Simulation summary

C₆H₁₈AlCl₃N₂ (space group Pnma, no. 62), uniaxial strain ∥ [100]: +1% by PBEsol+D3(BJ) → calculated smallest direct gap 5.902 eV